Simulation summary

Formula & Space group & Theory & Remark & Result \\
\hline
BeMnSiO4(OH) & P21/c & r2SCAN & - & unit cell volume (36 atoms) 338.4 Å³ \\
SiCH2Br2 & Cc & r2SCAN+rVV10 & - & cell volume V (Z = 4) 488.9 Å³ \\
Ti$_4$MoIr$_3$ & I4/mmm, #139 & r2SCAN & - & unit cell volume (Z = 2) 238.8 Å³ \\
InSnS$_3$ & P$\bar{3}$1m, #162 & r2SCAN+rVV10 & - & cell volume 245.6 Å³; number of atoms in the cell 10; volume per atom 24.56 Å³ \\
VSn$_2$ & Fddd, #70 & r2SCAN & - & cell volume 994.1 Å³; number of formula units Z 16; volume per atom 20.71 Å³ \\
Nb$_2$AuB$_2$ & Cmmm, #65 & r2SCAN & - & cell volume (Z = 2) 127.2 Å³ \\
IrNi3Cu2 & P-3m1 & PET-OMat-S (machine-learned potential) & - & unit-cell volume (12 atoms) 141.6 Å³; volume per atom 11.80 Å³ \\
K$_2$S$_3$ (potassium trisulfide) & Cmc2$_1$, #36 & WC & - & unit cell volume (20 atoms) 524.5 Å³ \\
K$_4$CdP$_2$ & R$\bar{3}$m, #166 & PET-OMat-S (machine-learned potential) & - & volume of the unit cell (hexagonal axes) 773.7 Å³; number of atoms in the cell 21 \\
Nb$_2$AuGa & P4/mmm, #123 & r2SCAN & - & unit-cell volume 67.44 Å³; number of atoms in the cell 4 \\
K6MgBr2Cl6 & Fm-3m & r2SCAN & - & conventional cell volume 1996 Å³; number of formula units Z 4; volume per atom 33.27 Å³ \\
Pd4GeSi3 & Pm & PBEsol & - & volume of the unit cell 118.9 Å³; number of atoms in the cell 8 \\
IrNi$_3$Ti$_6$Al$_2$ & P3m1, #156 & PBEsol & - & volume of the conventional unit cell (12 atoms) 169.7 Å³; volume per atom 14.14 Å³ \\
In3Ga5TeSe7 & Cm & PBE+D3(BJ) & - & volume of the unit cell 863.6 Å³; number of formula units Z 2 \\
CrMnPGe & P3m1, #156 & PBEsol & not the ground state & volume of the conventional unit cell 49.35 Å³; number of formula units Z 1 \\
NdPt$_2$Zn$_9$ & I4$_1$/amd, #141 & r2SCAN & - & volume of the unit cell 761.3 Å³; number of formula units Z 4; volume per atom 15.86 Å³ \\